Simulation summary

| crystal | space group | functional | result |
|---|---|---|---|
| Ga3In2P5 | I-4m2 | PBEsol+D3 | conventional cell volume 443.3 Å³; number of formula units Z 2; volume per atom 22.16 Å³ |
| Mg15OsBr6Cl26 | C2/m | r²SCAN+rVV10 | volume of the unit cell (Z = 2) 2184 Å³ |